According to SevenNet-l3i5 (machine-learned potential), NiSi (nickel monosilicide) [Pmmn] (remark: doubtful: it relaxed to a cell whose proportions differ from the given one's by over 8%) has a unit cell volume of 46.65 Å³ and a number of atoms in the cell of 4. At the DFT (r2SCAN) level, LuKF4 [Cmcm, #63] shows a unit cell volume of 454.1 Å³ and a number of formula units Z of 4. According to LAK, SrCa<sub>5</sub>P<sub>4</sub> [C2] has a unit cell volume of 602.6 Å³, a number of atoms in the cell of 20 and a volume per atom of 30.13 Å³. According to r2SCAN+D4, CuInI<sub>4</sub> [P2/m] has a cell volume (Z = 1) of 202.2 Å³ and a volume per atom of 33.70 Å³. At the DFT (PBEsol) level, rhombohedral germanium monoselenide [R3m] shows a cell volume V (hexagonal axes) of 130.4 Å³, a number of atoms in the cell of 6 and a volume per atom of 21.73 Å³. At the LDA+U level, Ga<sub>2</sub>O<sub>3</sub> (gallia) [P6<sub>3</sub>/mmc] shows a cell volume V (Z = 2) of 100.0 Å³. At the DFT (r2SCAN) level, Cs<sub>3</sub>SbO<sub>4</sub> [Pnma] shows a conventional cell volume of 817.6 Å³ and a number of atoms in the cell of 32. At the SOGGA level, Bi<sub>3</sub>SbS<sub>4</sub>O<sub>4</sub> [Amm2] shows a cell volume V (Z = 2) of 429.9 Å³.